Simulation summary

According to DFT-LDA, CoAg2Cu2 (space group I4/mmm) (+1% (001) biaxial strain) (remark: doubtful) has a magnetocrystalline anisotropy (positive for an easy axis) of 0.050 meV/atom and a magnetocrystalline anisotropy per volume (positive for an easy axis) of 0.619 MJ/m³.